Within r2SCAN, C6 Cs2 Fe1 N6 Na1 (space group No. 14) is found to have a DOS effective mass m$_{d}$* of the conduction band of 9.3 m0, a N$_{c}$ at 300 K of 7.1e+20 cm⁻³, an energy offset of the next same-spin conduction band of 0.00 eV, an energy separation to the opposite-spin conduction band minimum of 3.22 eV, a hole effective mass of 16 m0 and a hole density-of-states effective mass of 8.1 m0.
Cd1 Cl6 Cs1 Mn1 (space group No. 5) was studied in r2SCAN+U+rVV10, where its DOS effective mass m$_{d}$* of the conduction band equals 6.4 m0, its N$_{c}$ at 300 K equals 4e+20 cm⁻³, its energy offset of the next same-spin conduction band equals 3.79 eV, its energy separation to the opposite-spin conduction band minimum equals 2.50 eV, its hole effective mass equals 12 m0 and its hole density-of-states effective mass equals 7.7 m0.
Within r2SCAN+rVV10, C6H8CdI2N4 (space group C2/c) is found to have a DOS effective mass m$_{d}$* of the conduction band of 4.5 m0, a N$_{c}$ at 300 K of 2.4e+20 cm⁻³, an energy separation to the next conduction band of 0.00 eV, a hole effective mass of 0.94 m0, a hole density-of-states effective mass of 3.5 m0 and an effective density of states at the valence band edge at 300 K of 1.6e+20 cm⁻³.
Fr1 In1 O8 S2 (space group No. 12) was studied in r2SCAN, where its DOS effective mass m$_{d}$* of the conduction band equals 0.67 m0, its N$_{c}$ at 300 K equals 1.4e+19 cm⁻³, its energy separation to the next conduction band equals 1.90 eV, its hole effective mass equals 5.7 m0, its hole density-of-states effective mass equals 6.7 m0 and its effective density of states at the valence band edge at 300 K equals 4.3e+20 cm⁻³.
Within r2SCAN, As1 Ru1 Te1 (space group No. 14) is found to have a DOS effective mass m$_{d}$* of the conduction band of 1.8 m0, a N$_{c}$ at 300 K of 6.2e+19 cm⁻³, an energy separation to the next conduction band of 0.54 eV, a hole effective mass of 0.69 m0, a hole density-of-states effective mass of 0.75 m0 and an effective density of states at the valence band edge at 300 K of 1.6e+19 cm⁻³.
Within r2SCAN, K3 Mn1 Rh3 S8 (space group No. 166) is found to have a DOS effective mass m$_{d}$* of the conduction band of 1.1 m0, a N$_{c}$ at 300 K of 2.9e+19 cm⁻³, an energy offset of the next same-spin conduction band of 0.25 eV, a hole effective mass of 3.5 m0, a hole density-of-states effective mass of 7.2 m0 and an effective density of states at the valence band edge at 300 K of 4.8e+20 cm⁻³.
Bi2 Cs3 La1 Se6 (space group No. 12) was studied in r2SCAN+rVV10, where its DOS effective mass m$_{d}$* of the conduction band equals 0.88 m0, its N$_{c}$ at 300 K equals 2.1e+19 cm⁻³, its energy separation to the next conduction band equals 0.70 eV, its hole effective mass equals 1.5 m0, its hole density-of-states effective mass equals 4.1 m0 and its effective density of states at the valence band edge at 300 K equals 2.1e+20 cm⁻³.
Cr1 F5 Na1 O1 Rb2 (space group No. 42) was studied in r2SCAN+U, where its DOS effective mass m$_{d}$* of the conduction band equals 4.7 m0, its N$_{c}$ at 300 K equals 2.6e+20 cm⁻³, its energy offset of the next same-spin conduction band equals 1.72 eV, its energy separation to the opposite-spin conduction band minimum equals 1.75 eV, its hole effective mass equals 10 m0 and its hole density-of-states effective mass equals 6.5 m0.
Ba3MoO6 (space group C2/m) was studied in r2SCAN, where its DOS effective mass m$_{d}$* of the conduction band equals 1.0 m0, its N$_{c}$ at 300 K equals 2.6e+19 cm⁻³, its energy separation to the next conduction band equals 0.67 eV, its hole effective mass equals 2.0 m0, its hole density-of-states effective mass equals 2.0 m0 and its effective density of states at the valence band edge at 300 K equals 7.1e+19 cm⁻³.
Ge1 Li4 O6 Ru1 (space group No. 5) was studied in r2SCAN, where its DOS effective mass m$_{d}$* of the conduction band equals 3.7 m0, its N$_{c}$ at 300 K equals 1.8e+20 cm⁻³, its energy offset of the next same-spin conduction band equals 0.21 eV, its energy separation to the opposite-spin conduction band minimum equals 2.32 eV, its hole effective mass equals 3.6 m0 and its hole density-of-states effective mass equals 3.6 m0.
Within r2SCAN, LaTeF (space group P-6m2) is found to have a DOS effective mass m$_{d}$* of the conduction band of 0.32 m0, a N$_{c}$ at 300 K of 4.5e+18 cm⁻³, an energy separation to the next conduction band of 1.39 eV, a hole effective mass of 0.92 m0, a hole density-of-states effective mass of 1.4 m0 and an effective density of states at the valence band edge at 300 K of 4.4e+19 cm⁻³.
Within r2SCAN+rVV10, C$_{13}$H$_{14}$O$_{5}$ (space group No. 4) is found to have a DOS effective mass m$_{d}$* of the conduction band of 6.4 m0, a N$_{c}$ at 300 K of 4e+20 cm⁻³, an energy separation to the next conduction band of 0.12 eV, a hole effective mass of 11 m0, a hole density-of-states effective mass of 9.7 m0 and an effective density of states at the valence band edge at 300 K of 7.6e+20 cm⁻³.
Ba2 H1 O3 Sc1 (space group No. 129) was studied in r2SCAN, where its DOS effective mass m$_{d}$* of the conduction band equals 0.92 m0, its N$_{c}$ at 300 K equals 2.2e+19 cm⁻³, its energy separation to the next conduction band equals 0.59 eV, its hole effective mass equals 2.6 m0, its hole density-of-states effective mass equals 5.9 m0 and its effective density of states at the valence band edge at 300 K equals 3.6e+20 cm⁻³.
Ni2 O6 Sb1 Tm1 (space group No. 146) was studied in r2SCAN+U, where its DOS effective mass m$_{d}$* of the conduction band equals 0.33 m0, its N$_{c}$ at 300 K equals 4.8e+18 cm⁻³, its energy offset of the next same-spin conduction band equals 0.74 eV, its energy separation to the opposite-spin conduction band minimum equals 0.02 eV, its hole effective mass equals 6.8 m0 and its hole density-of-states effective mass equals 14 m0.
Cs5 F2 O4 Sb1 (space group No. 38) was studied in r2SCAN+rVV10, where its DOS effective mass m$_{d}$* of the conduction band equals 0.51 m0, its N$_{c}$ at 300 K equals 9.2e+18 cm⁻³, its energy separation to the next conduction band equals 1.44 eV, its hole effective mass equals 3.4 m0, its hole density-of-states effective mass equals 8.0 m0 and its effective density of states at the valence band edge at 300 K equals 5.7e+20 cm⁻³.
Within r2SCAN+rVV10, C$_{24}$H$_{31}$BN$_{9}$Tl (space group No. 160) is found to have a DOS effective mass m$_{d}$* of the conduction band of 9.9 m0, a N$_{c}$ at 300 K of 7.9e+20 cm⁻³, an energy separation to the next conduction band of 0.00 eV, a hole effective mass of 1.5 m0, a hole density-of-states effective mass of 1.6 m0 and an effective density of states at the valence band edge at 300 K of 4.9e+19 cm⁻³.
Be1 Br8 Fe2 (space group No. 1) was studied in r2SCAN+U+rVV10, where its DOS effective mass m$_{d}$* of the conduction band equals 14 m0, its N$_{c}$ at 300 K equals 1.3e+21 cm⁻³, its energy offset of the next same-spin conduction band equals 0.04 eV, its hole effective mass equals 5.5 m0, its hole density-of-states effective mass equals 4.4 m0 and its effective density of states at the valence band edge at 300 K equals 2.3e+20 cm⁻³.
Within r2SCAN+U, Cr1 Na1 O8 U2 (space group No. 65) is found to have a DOS effective mass m$_{d}$* of the conduction band of 13 m0, a N$_{c}$ at 300 K of 1.1e+21 cm⁻³, an energy offset of the next same-spin conduction band of 0.00 eV, an energy separation to the opposite-spin conduction band minimum of 0.03 eV, a hole effective mass of 3.0 m0 and a hole density-of-states effective mass of 1.9 m0.
Within r2SCAN+U, Fe1 Mg4 Mo5 O30 Sr10 (space group No. 2) is found to have a DOS effective mass m$_{d}$* of the conduction band of 1.8 m0, a N$_{c}$ at 300 K of 6e+19 cm⁻³, an energy offset of the next same-spin conduction band of 0.00 eV, an energy separation to the opposite-spin conduction band minimum of 0.04 eV, a hole effective mass of 16 m0 and a hole density-of-states effective mass of 5.7 m0.
Within r2SCAN+rVV10, Bi1 Rb1 S2 (space group No. 166) is found to have a DOS effective mass m$_{d}$* of the conduction band of 0.40 m0, a N$_{c}$ at 300 K of 6.5e+18 cm⁻³, an energy separation to the next conduction band of 1.37 eV, a hole effective mass of 1.4 m0, a hole density-of-states effective mass of 9.8 m0 and an effective density of states at the valence band edge at 300 K of 7.7e+20 cm⁻³.
F6 In1 Mn1 (space group No. 2) was studied in r2SCAN+U, where its DOS effective mass m$_{d}$* of the conduction band equals 4.9 m0, its N$_{c}$ at 300 K equals 2.8e+20 cm⁻³, its energy offset of the next same-spin conduction band equals 3.88 eV, its energy separation to the opposite-spin conduction band minimum equals 2.03 eV, its hole effective mass equals 2.6 m0 and its hole density-of-states effective mass equals 1.8 m0.
GaAlCl4 (space group Pnna) was studied in r2SCAN+rVV10, where its DOS effective mass m$_{d}$* of the conduction band equals 1.9 m0, its N$_{c}$ at 300 K equals 6.4e+19 cm⁻³, its energy separation to the next conduction band equals 0.00 eV, its hole effective mass equals 3.8 m0, its hole density-of-states effective mass equals 6.5 m0 and its effective density of states at the valence band edge at 300 K equals 4.1e+20 cm⁻³.
As3 Cl1 O12 Sr5 (space group No. 176) was studied in r2SCAN, where its DOS effective mass m$_{d}$* of the conduction band equals 0.46 m0, its N$_{c}$ at 300 K equals 7.7e+18 cm⁻³, its energy separation to the next conduction band equals 1.46 eV, its hole effective mass equals 6.3 m0, its hole density-of-states effective mass equals 9.3 m0 and its effective density of states at the valence band edge at 300 K equals 7.2e+20 cm⁻³.
Within r2SCAN+rVV10, Cs3KCu2P2 (space group Pm) is found to have a DOS effective mass m$_{d}$* of the conduction band of 0.41 m0, a N$_{c}$ at 300 K of 6.5e+18 cm⁻³, an energy separation to the next conduction band of 0.55 eV, a hole effective mass of 1.6 m0, a hole density-of-states effective mass of 1.7 m0 and an effective density of states at the valence band edge at 300 K of 5.6e+19 cm⁻³.